According to r2SCAN+rVV10, amorphous 38.9La₂O₃–26.4SrO–23.6ZrO₂–11.1TiO₂ (mol%) (remark: a learned potential made the glass; this method failed its lab check; its conductivities tend to be low) has a thermal conductivity at 600 K from Allen-Feldman theory of 0.829 W m-1 K-1. According to r2SCAN+rVV10, amorphous Si₀.₇₈Y₀.₂₂O₀.₃₇₄N₁.₀₁₁ (remark: a learned potential made the glass; this method failed its lab check; its conductivities tend to be low) has a thermal conductivity at 600 K from Allen-Feldman theory of 1.23 W m-1 K-1. At the r2SCAN+rVV10 level, amorphous 65.8ZnO–26.2In₂O₃–8.1Al₂O₃ (mol%) (remark: a learned potential made the glass; this method failed its lab check; its conductivities tend to be low) shows a thermal conductivity at 100 K from Allen-Feldman theory of 0.421 W m-1 K-1, a thermal conductivity at 150 K from Allen-Feldman theory of 0.546 W m-1 K-1, a thermal conductivity at 200 K from Allen-Feldman theory of 0.632 W m-1 K-1, a thermal conductivity at 250 K from Allen-Feldman theory of 0.691 W m-1 K-1, a thermal conductivity at 400 K from Allen-Feldman theory of 0.779 W m-1 K-1 and a thermal conductivity at 500 K from Allen-Feldman theory of 0.805 W m-1 K-1. At the r2SCAN+rVV10 level, amorphous Si60H40 at 2.170 g/cm³ (remark: a learned potential made the glass; this method failed its lab check; its conductivities tend to be low) shows a thermal conductivity at 600 K from Allen-Feldman theory of 0.656 W m-1 K-1. At the r2SCAN+rVV10 level, amorphous Hf₀.₉₃Al₀.₀₇O₀.₇₈₆N₀.₇₈₆ (remark: a learned potential made the glass; this method failed its lab check; its conductivities tend to be low) shows a thermal conductivity at 100 K from Allen-Feldman theory of 0.402 W m-1 K-1, a thermal conductivity at 150 K from Allen-Feldman theory of 0.544 W m-1 K-1, a thermal conductivity at 200 K from Allen-Feldman theory of 0.658 W m-1 K-1, a thermal conductivity at 250 K from Allen-Feldman theory of 0.743 W m-1 K-1, a thermal conductivity at 400 K from Allen-Feldman theory of 0.885 W m-1 K-1 and a thermal conductivity at 500 K from Allen-Feldman theory of 0.930 W m-1 K-1. According to r2SCAN+rVV10, amorphous Zr36La26Si26Hf12 oxide (remark: a learned potential made the glass; this method failed its lab check; its conductivities tend to be low) has a thermal conductivity at 100 K from Allen-Feldman theory of 0.394 W m-1 K-1, a thermal conductivity at 150 K from Allen-Feldman theory of 0.538 W m-1 K-1, a thermal conductivity at 200 K from Allen-Feldman theory of 0.641 W m-1 K-1, a thermal conductivity at 250 K from Allen-Feldman theory of 0.712 W m-1 K-1, a thermal conductivity at 400 K from Allen-Feldman theory of 0.828 W m-1 K-1 and a thermal conductivity at 500 K from Allen-Feldman theory of 0.864 W m-1 K-1. At the r2SCAN+rVV10 level, amorphous C₉₂H₈ (2.359 g/cm3) (remark: a learned potential made the glass; this method failed its lab check; its conductivities tend to be low) shows a thermal conductivity at 600 K from Allen-Feldman theory of 2.70 W m-1 K-1. According to r2SCAN+rVV10, amorphous Sn57Ga33Zn10 oxide (remark: a learned potential made the glass; this method failed its lab check; its conductivities tend to be low) has a thermal conductivity at 600 K from Allen-Feldman theory of 0.978 W m-1 K-1. According to r2SCAN+rVV10, amorphous 25.8Al₂O₃–44SiO₂–30.2BaO (mol%) (remark: a learned potential made the glass; this method failed its lab check; its conductivities tend to be low) has a thermal conductivity at 600 K from Allen-Feldman theory of 0.809 W m-1 K-1. At the r2SCAN+rVV10 level, amorphous Si₀.₉₃Sr₀.₀₇O₀.₄₇₇N₀.₉₆₉ (remark: a learned potential made the glass; this method failed its lab check; its conductivities tend to be low) shows a thermal conductivity at 100 K from Allen-Feldman theory of 0.425 W m-1 K-1, a thermal conductivity at 150 K from Allen-Feldman theory of 0.683 W m-1 K-1, a thermal conductivity at 200 K from Allen-Feldman theory of 0.880 W m-1 K-1, a thermal conductivity at 250 K from Allen-Feldman theory of 1.03 W m-1 K-1, a thermal conductivity at 400 K from Allen-Feldman theory of 1.29 W m-1 K-1 and a thermal conductivity at 500 K from Allen-Feldman theory of 1.39 W m-1 K-1. According to r2SCAN+rVV10, amorphous 56.1ZrO₂–13.4Sc₂O₃–22HfO₂–8.5Al₂O₃ (mol%) (remark: a learned potential made the glass; this method failed its lab check; its conductivities tend to be low) has a thermal conductivity at 100 K from Allen-Feldman theory of 0.448 W m-1 K-1, a thermal conductivity at 150 K from Allen-Feldman theory of 0.655 W m-1 K-1, a thermal conductivity at 200 K from Allen-Feldman theory of 0.805 W m-1 K-1, a thermal conductivity at 250 K from Allen-Feldman theory of 0.911 W m-1 K-1, a thermal conductivity at 400 K from Allen-Feldman theory of 1.08 W m-1 K-1 and a thermal conductivity at 500 K from Allen-Feldman theory of 1.13 W m-1 K-1. According to r2SCAN+rVV10, amorphous Ge₃₆Si₁₇As₁₆Te₃₁ (remark: a learned potential made the glass; this method failed its lab check; its conductivities tend to be low) has a thermal conductivity at 100 K from Allen-Feldman theory of 0.159 W m-1 K-1, a thermal conductivity at 150 K from Allen-Feldman theory of 0.170 W m-1 K-1, a thermal conductivity at 200 K from Allen-Feldman theory of 0.174 W m-1 K-1, a thermal conductivity at 250 K from Allen-Feldman theory of 0.176 W m-1 K-1, a thermal conductivity at 400 K from Allen-Feldman theory of 0.178 W m-1 K-1 and a thermal conductivity at 500 K from Allen-Feldman theory of 0.179 W m-1 K-1. At the r2SCAN+rVV10 level, amorphous Ge₁₆S₈₄ (remark: a learned potential made the glass; this method failed its lab check; its conductivities tend to be low) shows a thermal conductivity at 100 K from Allen-Feldman theory of 0.136 W m-1 K-1, a thermal conductivity at 150 K from Allen-Feldman theory of 0.148 W m-1 K-1, a thermal conductivity at 200 K from Allen-Feldman theory of 0.154 W m-1 K-1, a thermal conductivity at 250 K from Allen-Feldman theory of 0.158 W m-1 K-1, a thermal conductivity at 400 K from Allen-Feldman theory of 0.162 W m-1 K-1 and a thermal conductivity at 500 K from Allen-Feldman theory of 0.163 W m-1 K-1. According to r2SCAN+rVV10, amorphous Al73Mg27 oxide (remark: a learned potential made the glass; this method failed its lab check; its conductivities tend to be low) has a thermal conductivity at 100 K from Allen-Feldman theory of 0.591 W m-1 K-1, a thermal conductivity at 150 K from Allen-Feldman theory of 0.924 W m-1 K-1, a thermal conductivity at 200 K from Allen-Feldman theory of 1.17 W m-1 K-1, a thermal conductivity at 250 K from Allen-Feldman theory of 1.35 W m-1 K-1, a thermal conductivity at 400 K from Allen-Feldman theory of 1.63 W m-1 K-1 and a thermal conductivity at 500 K from Allen-Feldman theory of 1.73 W m-1 K-1. At the r2SCAN+rVV10 level, amorphous Zn52Sn48 oxide (remark: a learned potential made the glass; this method failed its lab check; its conductivities tend to be low) shows a thermal conductivity at 600 K from Allen-Feldman theory of 0.927 W m-1 K-1. At the r2SCAN+rVV10 level, amorphous Ge36S64 (remark: a learned potential made the glass; this method failed its lab check; its conductivities tend to be low) shows a thermal conductivity at 600 K from Allen-Feldman theory of 0.249 W m-1 K-1. At the r2SCAN+rVV10 level, amorphous 59SnO₂–15.6Ga₂O₃–13.9SiO₂–11.6ZnO (mol%) (remark: a learned potential made the glass; this method failed its lab check; its conductivities tend to be low) shows a thermal conductivity at 100 K from Allen-Feldman theory of 0.423 W m-1 K-1, a thermal conductivity at 150 K from Allen-Feldman theory of 0.565 W m-1 K-1, a thermal conductivity at 200 K from Allen-Feldman theory of 0.661 W m-1 K-1, a thermal conductivity at 250 K from Allen-Feldman theory of 0.729 W m-1 K-1, a thermal conductivity at 400 K from Allen-Feldman theory of 0.835 W m-1 K-1 and a thermal conductivity at 500 K from Allen-Feldman theory of 0.868 W m-1 K-1. According to r2SCAN+rVV10, amorphous Sb40P9Se51 (remark: a learned potential made the glass; this method failed its lab check; its conductivities tend to be low) has a thermal conductivity at 100 K from Allen-Feldman theory of 0.157 W m-1 K-1, a thermal conductivity at 150 K from Allen-Feldman theory of 0.167 W m-1 K-1, a thermal conductivity at 200 K from Allen-Feldman theory of 0.172 W m-1 K-1, a thermal conductivity at 250 K from Allen-Feldman theory of 0.174 W m-1 K-1, a thermal conductivity at 400 K from Allen-Feldman theory of 0.176 W m-1 K-1 and a thermal conductivity at 500 K from Allen-Feldman theory of 0.177 W m-1 K-1. At the r2SCAN+rVV10 level, amorphous Ge31Sb30Se34S5 (remark: a learned potential made the glass; this method failed its lab check; its conductivities tend to be low) shows a thermal conductivity at 100 K from Allen-Feldman theory of 0.147 W m-1 K-1, a thermal conductivity at 150 K from Allen-Feldman theory of 0.155 W m-1 K-1, a thermal conductivity at 200 K from Allen-Feldman theory of 0.159 W m-1 K-1, a thermal conductivity at 250 K from Allen-Feldman theory of 0.160 W m-1 K-1, a thermal conductivity at 400 K from Allen-Feldman theory of 0.162 W m-1 K-1 and a thermal conductivity at 500 K from Allen-Feldman theory of 0.162 W m-1 K-1. At the r2SCAN+rVV10 level, amorphous Sb₂₃Se₅₁S₂₆ (remark: a learned potential made the glass; this method failed its lab check; its conductivities tend to be low) shows a thermal conductivity at 100 K from Allen-Feldman theory of 0.131 W m-1 K-1, a thermal conductivity at 150 K from Allen-Feldman theory of 0.137 W m-1 K-1, a thermal conductivity at 200 K from Allen-Feldman theory of 0.140 W m-1 K-1, a thermal conductivity at 250 K from Allen-Feldman theory of 0.141 W m-1 K-1, a thermal conductivity at 400 K from Allen-Feldman theory of 0.143 W m-1 K-1 and a thermal conductivity at 500 K from Allen-Feldman theory of 0.143 W m-1 K-1. At the r2SCAN+rVV10 level, amorphous 61.3Ta₂O₅–22.6TiO₂–16.1SiO₂ (mol%) (remark: a learned potential made the glass; this method failed its lab check; its conductivities tend to be low) shows a thermal conductivity at 100 K from Allen-Feldman theory of 0.360 W m-1 K-1, a thermal conductivity at 150 K from Allen-Feldman theory of 0.484 W m-1 K-1, a thermal conductivity at 200 K from Allen-Feldman theory of 0.574 W m-1 K-1, a thermal conductivity at 250 K from Allen-Feldman theory of 0.640 W m-1 K-1, a thermal conductivity at 400 K from Allen-Feldman theory of 0.757 W m-1 K-1 and a thermal conductivity at 500 K from Allen-Feldman theory of 0.798 W m-1 K-1. At the r2SCAN+rVV10 level, amorphous 68.3SiO₂–18.3La₂O₃–9.8MgO–3.7K₂O (mol%) (remark: a learned potential made the glass; this method failed its lab check; its conductivities tend to be low) shows a thermal conductivity at 100 K from Allen-Feldman theory of 0.351 W m-1 K-1, a thermal conductivity at 150 K from Allen-Feldman theory of 0.461 W m-1 K-1, a thermal conductivity at 200 K from Allen-Feldman theory of 0.536 W m-1 K-1, a thermal conductivity at 250 K from Allen-Feldman theory of 0.589 W m-1 K-1, a thermal conductivity at 400 K from Allen-Feldman theory of 0.683 W m-1 K-1 and a thermal conductivity at 500 K from Allen-Feldman theory of 0.716 W m-1 K-1. According to r2SCAN+rVV10, amorphous 62In₂O₃–38Al₂O₃ (mol%) (remark: a learned potential made the glass; this method failed its lab check; its conductivities tend to be low) has a thermal conductivity at 600 K from Allen-Feldman theory of 0.912 W m-1 K-1. At the r2SCAN+rVV10 level, amorphous 83ZnO–6.4Ga₂O₃–10.6WO₃ (mol%) (remark: a learned potential made the glass; this method failed its lab check; its conductivities tend to be low) shows a thermal conductivity at 100 K from Allen-Feldman theory of 0.437 W m-1 K-1, a thermal conductivity at 150 K from Allen-Feldman theory of 0.555 W m-1 K-1, a thermal conductivity at 200 K from Allen-Feldman theory of 0.632 W m-1 K-1, a thermal conductivity at 250 K from Allen-Feldman theory of 0.685 W m-1 K-1, a thermal conductivity at 400 K from Allen-Feldman theory of 0.765 W m-1 K-1 and a thermal conductivity at 500 K from Allen-Feldman theory of 0.790 W m-1 K-1. At the r2SCAN+rVV10 level, amorphous 88.3TiO₂–11.7Ta₂O₅ (mol%) (remark: a learned potential made the glass; this method failed its lab check; its conductivities tend to be low) shows a thermal conductivity at 100 K from Allen-Feldman theory of 0.463 W m-1 K-1, a thermal conductivity at 150 K from Allen-Feldman theory of 0.681 W m-1 K-1, a thermal conductivity at 200 K from Allen-Feldman theory of 0.844 W m-1 K-1, a thermal conductivity at 250 K from Allen-Feldman theory of 0.963 W m-1 K-1, a thermal conductivity at 400 K from Allen-Feldman theory of 1.16 W m-1 K-1 and a thermal conductivity at 500 K from Allen-Feldman theory of 1.22 W m-1 K-1. At the r2SCAN+rVV10 level, amorphous Hf62La38 oxynitride with 47% N (remark: a learned potential made the glass; this method failed its lab check; its conductivities tend to be low) shows a thermal conductivity at 600 K from Allen-Feldman theory of 0.834 W m-1 K-1. At the r2SCAN+rVV10 level, amorphous 22.7Ta₂O₅–42.9HfO₂–27GeO₂–7.4WO₃ (mol%) (remark: a learned potential made the glass; this method failed its lab check; its conductivities tend to be low) shows a thermal conductivity at 100 K from Allen-Feldman theory of 0.337 W m-1 K-1, a thermal conductivity at 150 K from Allen-Feldman theory of 0.447 W m-1 K-1, a thermal conductivity at 200 K from Allen-Feldman theory of 0.528 W m-1 K-1, a thermal conductivity at 250 K from Allen-Feldman theory of 0.589 W m-1 K-1, a thermal conductivity at 400 K from Allen-Feldman theory of 0.697 W m-1 K-1 and a thermal conductivity at 500 K from Allen-Feldman theory of 0.734 W m-1 K-1. At the r2SCAN+rVV10 level, amorphous La₀.₅₉Hf₀.₄₁O₁.₀₇₇N₀.₄₁₉ (remark: a learned potential made the glass; this method failed its lab check; its conductivities tend to be low) shows a thermal conductivity at 600 K from Allen-Feldman theory of 0.823 W m-1 K-1. At the r2SCAN+rVV10 level, amorphous 75.8SiO₂–24.2La₂O₃ (mol%) (remark: a learned potential made the glass; this method failed its lab check; its conductivities tend to be low) shows a thermal conductivity at 100 K from Allen-Feldman theory of 0.360 W m-1 K-1, a thermal conductivity at 150 K from Allen-Feldman theory of 0.473 W m-1 K-1, a thermal conductivity at 200 K from Allen-Feldman theory of 0.550 W m-1 K-1, a thermal conductivity at 250 K from Allen-Feldman theory of 0.604 W m-1 K-1, a thermal conductivity at 400 K from Allen-Feldman theory of 0.699 W m-1 K-1 and a thermal conductivity at 500 K from Allen-Feldman theory of 0.733 W m-1 K-1. At the r2SCAN+rVV10 level, amorphous 40.3Ta₂O₅–38.7TiO₂–12.1La₂O₃–8.9Nb₂O₅ (mol%) (remark: a learned potential made the glass; this method failed its lab check; its conductivities tend to be low) shows a thermal conductivity at 100 K from Allen-Feldman theory of 0.379 W m-1 K-1, a thermal conductivity at 150 K from Allen-Feldman theory of 0.514 W m-1 K-1, a thermal conductivity at 200 K from Allen-Feldman theory of 0.612 W m-1 K-1, a thermal conductivity at 250 K from Allen-Feldman theory of 0.684 W m-1 K-1, a thermal conductivity at 400 K from Allen-Feldman theory of 0.804 W m-1 K-1 and a thermal conductivity at 500 K from Allen-Feldman theory of 0.844 W m-1 K-1. According to r2SCAN+rVV10, amorphous 63.5SiO₂–26TiO₂–4.2Al₂O₃–6.2ZrO₂ (mol%) (remark: a learned potential made the glass; this method failed its lab check; its conductivities tend to be low) has a thermal conductivity at 600 K from Allen-Feldman theory of 1.06 W m-1 K-1. According to r2SCAN+rVV10, amorphous 43.5Nb₂O₅–30.4La₂O₃–26.1HfO₂ (mol%) (remark: a learned potential made the glass; this method failed its lab check; its conductivities tend to be low) has a thermal conductivity at 100 K from Allen-Feldman theory of 0.382 W m-1 K-1, a thermal conductivity at 150 K from Allen-Feldman theory of 0.515 W m-1 K-1, a thermal conductivity at 200 K from Allen-Feldman theory of 0.611 W m-1 K-1, a thermal conductivity at 250 K from Allen-Feldman theory of 0.681 W m-1 K-1, a thermal conductivity at 400 K from Allen-Feldman theory of 0.794 W m-1 K-1 and a thermal conductivity at 500 K from Allen-Feldman theory of 0.830 W m-1 K-1.